First-principles data

Task: estimate the HSE06 hybrid DFT result for MgMo2O6Ti (Imm2).
Answer: net moment per formula unit 0.00 μB

Q: What does r2SCAN meta-GGA give for Ba2O7Sb2 (Imma)?
A: The net magnetic moment is 0.00 μB/formula unit.

Task: estimate the GGA-PBE result for NbS4Se4V3 (P-6m2) (remark: another spin order may be lower).
Answer: magnetic moment 2.56 μB per formula unit

Q: What does r2SCAN+rVV10 give for BaLa2O4 (Fd-3m)?
A: The magnetic moment per formula unit is 0.00 μB.

Task: estimate the r2SCAN meta-GGA result for MnFe2Pd4Pt5 (Pmm2) (remark: another spin order may be lower).
Answer: net magnetic moment 13.98 μB per formula unit

Q: What does r2SCAN+U give for AlB3Mo2O9 (P-3c1)?
A: The total spin moment per formula unit is 0.00 μB.

Q: What does HSE06 hybrid DFT give for Hf2InN (P6_3/mmc)?
A: The total magnetic moment per formula unit is 0.00 μB.

Task: estimate the r2SCAN+rVV10 result for S4SrTl2U (P2/m).
Answer: magnetic moment 0.00 μB per formula unit

Q: What does DFT-LDA give for Ag2MnS4Sn (I-42m)?
A: The magnetic moment is 0.00 μB/formula unit.

Task: estimate the r2SCAN meta-GGA result for La6Cu16Al7 (Fm-3m).
Answer: total spin moment 0.00 μB per formula unit

Task: estimate the r2SCAN meta-GGA result for CuInMg2Se4 (Pmn2_1).
Answer: total spin moment per formula unit 0.00 μB

Q: What does r2SCAN meta-GGA give for AlSiTi (Cmcm)?
A: The magnetic moment per formula unit is 0.00 μB.

Q: What does r2SCAN meta-GGA give for Al2B6Ni21 (Fm-3m)?
A: The net moment per formula unit is 1.89 μB.

Q: What does TM give for Bi2MnO9Pb3 (P-3m1) (remark: another spin order may be lower)?
A: The magnetic moment is 3.16 μB/formula unit.

Task: estimate the GGA-PBEsol result for Fe7Ni3 (C2/m).
Answer: net magnetic moment 17.31 μB per formula unit

Task: estimate the r2SCAN+rVV10 result for OsSiTe (P2_1/c).
Answer: magnetic moment per formula unit 0.00 μB